compound, symmetry, system, expt., theory, remark, result
ScRuSn, I4/mmm, -, -, DFT (r2SCAN), -, "electrons per atom (filled shells, Sc 3d) 1.7; band centre from the Fermi level (filled shells, Sc 3d) -2.03 eV; electrons per atom (filled shells, Ru 4d) 7.5; band centre from the Fermi level (filled shells, Ru 4d) -2.18 eV; electrons per atom (filled shells, Sn 5s) 1.4; band centre from the Fermi level (filled shells, Sn 5s) -7.59 eV"
(NH4)2ZnF4, P21/c, -, -, r2SCAN+rVV10, -, volume 7.6 Å³/atom
CsPbVI6, P1, -, -, r2SCAN+U+rVV10, -, nearest neighbours (V–I) 2.75 Å; nearest neighbours (Pb–I) 3.15 Å; nearest neighbours (Cs–I) 3.66 Å
Y2SeS2, Immm, -, -, r2SCAN+rVV10, -, hole mass (along c) 0.41 m_e; hole mass (along a) 0.95 m_e; hole mass (along b) 2.0 m_e
CaLaRhAu, Amm2, -, -, DFT (r2SCAN), -, field gradient Vzz (Ca) 0.27 ×10²¹ V/m²; field gradient's asymmetry (Ca) 0.62; quadrupole coupling size (Ca) 0.265 MHz; highest NQR line (Ca) 0.055 MHz
wurtzite ZnO, P63mc, -, bulk modulus 139 GPa (wurtzite), DFT (PBEsol), -, bulk modulus 145 GPa
K2RhF6, P-3m1, -, -, DFT (r2SCAN), without LO-TO splitting, highest zone-center phonon frequency 586 cm-1
BaLaCoO4, Cm, -, -, hybrid DFT (HSE06), -, calculated gap of one spin 3.00 eV
MgZnIn2, R3m, -, -, DFT (r2SCAN), -, volume 22.1 Å³/atom
Ba5Re3O15Cl, P63cm, "K on Ba's site, site 6c at 0.26 0 0.24, in the growth that favours it most", -, r2SCAN with HSE06 band edges, -, formation energy with Fermi level at valence band top (charge 0) 1.90 eV; formation energy with Fermi level at valence band top (charge -1) 2.99 eV
Mg2CdZnTe4, Cm, -1% uniaxial strain along [001], -, HLE17, -, hole mass (harmonic mean over directions) 0.478 m_e
TaNbC2, P-6m2, at 5 GPa, -, PBEsol+SOC, -, density of states within about 0.2 eV of the Fermi level 0.413 states/eV per atom; mean Fermi velocity 4.311 10⁵ m/s
Ba2Sr2Ga3, C2/m, -, -, DFT (r2SCAN), -, quadrupole coupling size (Sr) 14.5 MHz; highest NQR line (Sr) 2.28 MHz
Ti2PSb, P63/mmc, +1% uniaxial strain along [11-20], -, MVS, -, reflectance at 589 nm 42.75 %; refractive index at 589 nm 3.029; extinction coefficient at 589 nm 2.220; refractive index at 193 nm 1.902; extinction coefficient at 193 nm 1.968
NaVO(PO4), Pnma, -, -, r2SCAN+U and HSE06, -, electronic permittivity 3.30; ionic permittivity 5.33; refractive index 1.82; birefringence 0.170; reflectance below the gap 0.084; electronic polarisability 9.42 Å³ per formula unit
HfV6Ga6, Immm, -, -, DFT (r2SCAN), -, field gradient Vzz (Hf) -5.12 ×10²¹ V/m²; field gradient's asymmetry (Hf) 0.66; quadrupole coupling size (Hf) 417 MHz; highest NQR line (Hf) 85.2 MHz